We ran r2SCAN on Sc2Fe2Co15 (space group R-3m) and found that its nearest-neighbour Co–Co distance is 2.34 Å, its nearest-neighbour Fe–Fe distance is 2.38 Å and its NN Sc–Co separation is 2.84 Å. When Br2 Fe2 I6 Ni1 (space group P-3, No. 147) is calculated with r2SCAN+U+rVV10, the NN Fe–Br separation is 2.29 Å, the NN Fe–I separation is 2.59 Å and the NN Ni–I separation is 2.77 Å. We ran r2SCAN on Fe2 In1 Sc8 (space group Imm2, No. 44) and found that its NN Sc–Fe separation is 2.55 Å and its NN Sc–In separation is 2.86 Å. We ran r2SCAN on C1 Ga1 Mo2 (space group P-6m2, No. 187) and found that its NN Mo–C separation is 2.17 Å and its NN Mo–Ga separation is 2.75 Å. We ran r2SCAN on B6 Mn2 Y1 (space group Immm, No. 71) and found that its nearest-neighbour B–B distance is 1.73 Å, its NN Mn–B separation is 2.09 Å and its NN Y–B separation is 2.77 Å. When Bi1 Ni1 Te1 (space group P3m1, No. 156) is calculated with r2SCAN+rVV10, the NN Ni–Te separation is 2.53 Å and the NN Bi–Ni separation is 2.66 Å. We ran r2SCAN+rVV10 on BaSrAg2P2 (space group P-3m1) and found that its NN Ag–P separation is 2.56 Å, its NN Sr–Ag separation is 3.25 Å and its NN Ba–P separation is 3.40 Å. We ran r2SCAN on Co3 Ir12 Ru1 (space group P4/mmm, No. 123) and found that its NN Co–Ir separation is 2.64 Å, its nearest-neighbour Ir–Ir distance is 2.68 Å and its NN Ru–Ir separation is 2.68 Å.